When Co2Ni2SnGe (#26) is calculated with PBEsol, the mass density is 9.572 g/cm^3, the mean nearest-neighbour distance is 2.406 Å, the cell parameter a is 3.859 Å, the lattice parameter b is 7.425 Å, the c lattice constant is 5.165 Å and the mean distance d_avg of the 10 nearest atoms from the Ge site is 2.498 Å.
We ran HSE06 on Rb2K2ZnCdPbSn (Cm) (2 + 2 superlattice) and found that its mass density is 3.894 g/cm^3, its mean nearest-neighbour distance is 3.258 Å, its cell parameter a is 8.599 Å, its lattice parameter b is 11.29 Å, its c lattice constant is 13.22 Å and its lattice angle β of the conventional cell is 90.98 deg.
We ran PBEsol on CoAu4Mg3 (#139) and found that its mass density is 11.76 g/cm^3, its mean nearest-neighbour distance is 2.729 Å, its cell parameter a is 4.506 Å, its c lattice constant is 12.79 Å and its mean distance d_avg of the 8 nearest atoms from the Co site is 2.716 Å.
When amorphous In50Zn22Sn20Ga8 oxide is calculated with r2SCAN+rVV10 (remark: a learned potential made the glass), the ρ is 6.467 g/cm^3, the elastic modulus is 108.601 GPa, the mean number of nearest neighbours around a cation is 5.303, the average nearest-neighbor bond length is 2.091 Å and the formation energy is -1.756 eV/atom.